First-principles data

1. kesterite-type SnZnCu2S4: r²SCAN n(Cu 3d) per atom summed over filled states 9.8, barycentre of the filled part of the Cu 3d band referenced to the valence band edge E_v -1.85 eV, n(Zn 3d) per atom summed over filled states 10, barycentre of the filled part of the Zn 3d band referenced to the valence band edge E_v -7.37 eV, n(Sn 5s) per atom summed over filled states 1.2, barycentre of the filled part of the Sn 5s band referenced to the valence band edge E_v -9.20 eV
2. In5AgO8 in F-43m, #216, calculated at 600 K: r²SCAN cubic anharmonicity of the forces at classical thermal amplitudes as a percentage of the harmonic term 27, four-phonon share of heat-carrying phonon scattering in per cent 16, percentage contribution of tunneling to thermal conductivity 34
3. NiPd6Zn in P4/mmm: r²SCAN cell volume per atom 14.3 Å^3/atom
4. MoSe3 in C2: r2SCAN+rVV10 magnetization M 0.00 μ_B/atom
5. AgAuTe2Se2 in P2/c: r2SCAN+rVV10 density of states at the Fermi level 0.050 per eV per atom
6. Pd2RuTa in P4/mmm, #123: r²SCAN bandgap calculated with spin–orbit coupling (SOC) 0.00 eV
7. MoSb2O6 in P-1, #2: r2SCAN+rVV10 bulk modulus 56 GPa
8. PtRb3P2 in C2/c, #15: r2SCAN+rVV10 Re ε_r at 633 nm wavelength 6.0, ε_2 at 633 nm 4.8